ordered LaAu$_2$In$_{0.5}$Ga$_{1.5}$ [P$\bar{4}$m2] by r²SCAN (remark: metallic, and in good metals electrons carry most of the heat) => Pugh's ductility index (B/G) 3.28, longitudinal speed of sound 3.57 km s⁻¹, transverse speed of sound 1.66 km s⁻¹, Debye velocity 1.87 km s⁻¹, Debye temperature 200 K, minimum lattice contribution to the thermal conductivity 0.49 W m-1 K-1
Zr2GaSb3 [P-4m2] by r2SCAN+SOC => density of states N(E) averaged over approximately E$_F$ ± 0.4 eV 0.349 states/eV per atom
PtSSi [Pca2$_1$] by r²SCAN => high-frequency dielectric constant ε$_∞$ 13.6, ionic dielectric constant ε$_{ion}$ 4.23, refractive index n 3.68, n$_{max}$ − n$_{min}$ 0.011, reflectance R (hν < E$_g$) 0.328, electronic contribution to the polarizability 9.45 Å³ per formula unit
amorphous Al78Ge17Si5 oxide by r²SCAN (remark: a learned potential made the glass) => static dielectric constant ε$_0$ 8.790
Co$_2$La$_8$Rh$_3$ [C2/m] by r²SCAN => net magnetic moment μ 0.00 μB per atom
C$_6$H$_6$KNaO$_7$ [P$\bar{1}$] by HSE => computed energy gap 6.50 eV
BaGa$_2$PdPt [P4/nmm] by r²SCAN => Fermi-level DOS projected onto Ba 5d orbitals (per eV per Ba atom) 0.51, Fermi-level DOS projected onto Pd 4d orbitals (per eV per Pd atom) 0.26, Fermi-level DOS projected onto Pt 5d orbitals (per eV per Pt atom) 0.29, Fermi-level DOS projected onto Ga 4s orbitals (per eV per Ga atom) 0.080, Fermi-level DOS projected onto Ga 4p orbitals (per eV per Ga atom) 0.63
Sc2Mg2Cu2AuZn [P-4m2] by r²SCAN => C$_{abs}$/V of a small sphere in water (400–700 nm) 28 μm²/μm³, C$_{abs}$/V of a small sphere in water (700–1350 nm) 4.6 μm²/μm³
In$_2$SiTe$_6$ [C2/c], mobile holes (h⁺) by r2SCAN+SOC (remark: The undoped crystal's own electrons and holes change the coefficient by 10 μV/K or more up to 10¹⁹ per cm³ at 900 K, and the second set's often at heavier doping and lower temperature too. Those values, of which some even have their sign reversed, hang on the gap, and on giving electrons and holes the same relaxation time. r2SCAN usually makes a gap too narrow. HSE06 gives these bands a gap of 1.22 eV) => maximum power factor divided by relaxation time at 300 K 9.7 ×10¹⁰ W/(m K² s), maximum power factor divided by relaxation time at 600 K 16 ×10¹⁰ W/(m K² s), maximum power factor divided by relaxation time at 900 K 18 ×10¹⁰ W/(m K² s)
magnesium tetraboride [Pnma] by r²SCAN => phonon frequency ω of the mode with the highest Raman intensity 953 1/cm, strongest Raman peak area as % of total spectral area 20, scattering efficiency of the strongest Raman line 5800 ×10⁻⁹ per cm per sr, total Raman efficiency S$_{tot}$ 29000 ×10⁻⁹ per cm per sr, average electronic contribution to the dielectric constant 10.53
ordered SrSe$_{0.25}$S$_{0.75}$ [C2/m], cobalt incorporated on the strontium sublattice (CoSr), crystallographic site 4i, (x, y, z) = (0.37, 0, 0.13) by r2SCAN+rVV10 with HSE06 band edges (remark: further charges may be stable) => ZPL energy for hole capture by the -1 charge state 2.00 eV, relaxation energy E$_{rel}$ (hole capture, initial charge -1) 0.53 eV, mean phonon energy of the q → q + 1 hole-capture transition with q = -1 23 meV, classical activation energy for non-radiative capture of a hole by the defect with charge -1 1.01 eV, free-to-bound emission peak (radiative hole capture, initial q = -1) 1.47 eV, emission FWHM at 300 K for hole capture in charge state -1 0.40 eV
NaBeSb [P63/mmc], (11-20) surface, 4.1 Å film by GGA-PBEsol => specific surface energy 0.71 J m-2